Calculated properties

Pd(AsF$_6$)$_2$ (P$\bar{1}$) by DFT-HSE06 -> computed electronic band gap of a single layer 4.29 eV
Ni(C2H8N2)(C2O4) (C2/m) by DFT-HSE06 -> computed electronic band gap of a single layer 4.48 eV
Pb2CdO2BrCl (Cm) by DFT-HSE06 -> computed electronic band gap of a single layer 4.04 eV
NiSn$_2$F$_6$ (nickel tin fluoride) (P$\bar{3}$) by DFT-HSE06 -> computed electronic band gap of a single layer 4.94 eV
PaS2I (Pmmn) by DFT-HSE06 -> computed electronic band gap of a single layer 2.02 eV
Pb$_2$CdO$_2$Cl$_2$ (C2/m) by DFT-HSE06 -> computed electronic band gap of a single layer 4.22 eV
CrSbTe$_4$ (C2/m) by r2SCAN+rVV10 -> computed electronic band gap of a single layer 0.00 eV
SrSn$_2$P$_2$ (strontium tin phosphide) (P$\bar{3}$m1) by r2SCAN+rVV10 -> computed electronic band gap of a single layer 1.44 eV, computed minimum direct band gap of the monolayer 1.89 eV, computed SOC-included band gap E$_g$ of the monolayer 1.42 eV
Cd$_2$SnBr$_6$ (cadmium tin bromide) (C2/m) by DFT-HSE06 -> computed electronic band gap of a single layer 3.64 eV
Rh$_2$SeSCl$_2$ (Cm) by DFT-HSE06 -> computed electronic band gap of a single layer 2.42 eV
ordered Hf$_{0.25}$Zr$_{0.75}$Se$_2$ (R$\bar{3}$m) by DFT-HSE06 -> computed electronic band gap of a single layer 1.17 eV
Sr$_2$GaO$_3$Br (P4/nmm) by DFT-HSE06 -> computed electronic band gap of a single layer 4.16 eV
Ca$_3$VCl$_8$ (calcium vanadium chloride) (R$\bar{3}$m) by DFT-HSE06 -> computed electronic band gap of a single layer 4.51 eV
NbSe2ICl (P-1) by DFT-HSE06 -> computed electronic band gap of a single layer 1.94 eV
AcI$_2$Br (Cmcm) by DFT-HSE06 -> computed electronic band gap of a single layer 4.07 eV
BiCmI$_6$ (C2) by r2SCAN+rVV10 -> computed electronic band gap of a single layer 2.88 eV, computed smallest vertical gap between same-spin bands of the free-standing layer 3.00 eV, computed SOC-included band gap E$_g$ of the monolayer 2.10 eV